DFT results

C$_{6}$H$_{4}$B$_{2}$O$_{4}$ (space group Pbca)
functional: r2SCAN+rVV10
minimum C–H interatomic distance: 1.08 angstrom
minimum H–B interatomic distance: 1.18 angstrom
minimum C–O interatomic distance: 1.37 angstrom

NaMnI$_{4}$ (space group C2/m)
functional: r2SCAN+U+rVV10
atomic volume: 35 Å³/atom

C$_{7}$H$_{6}$N$_{4}$ (space group P2$_{1}$/c)
functional: HSE
calculated E$_{g}$^dir: 4.18 eV
calculated E$_{g}$ (with SOC): 4.18 eV

Sc$_{3}$RhO$_{6}$ (space group R-3)
functional: r2SCAN shifted to the HSE06 gap
refractive index for 589 nm light polarised normal to the c axis: 2.18
index of refraction along c at a wavelength of 589 nm: 2.17